Simulation summary

Calculations on CaIr2Ga2 (P4/nmm) with DFT (r2SCAN) yield a DOS at EF with SOC of 0.34 per eV per atom.
Calculations on Pt2Zn4GaAl (P-6m2) with DFT (r2SCAN) yield a DOS at EF with SOC of 0.20 per eV per atom.
With DFT (r2SCAN), we obtain for Mg5IrAu2 (Pbam) a DOS at EF with SOC of 0.22 per eV per atom.
Calculations on CaPtAl11 (C2/m) with DFT (r2SCAN) yield a DOS at EF with SOC of 0.37 per eV per atom and a cohesive energy Ec including the spin-orbit interaction of 3.84 eV/atom.
With DFT (r2SCAN), we obtain for the lithium platinum cadmium hydride LiPt₂CdH (P4/mmm, tetragonal) a DOS at EF with SOC of 0.20 per eV per atom.
Calculations on the Ca-Pd-Bi compound CaPdBi (Pnma, orthorhombic) with DFT (r2SCAN) yield a DOS at EF with SOC of 0.49 per eV per atom.
Calculations on TiAuGa (Cmcm) with DFT (r2SCAN) yield a DOS at EF with SOC of 0.37 per eV per atom.
With DFT (r2SCAN), we obtain for the Pd-Au-Zn compound Pd₂Au₃Zn (P-1, triclinic) a DOS at EF with SOC of 0.34 per eV per atom.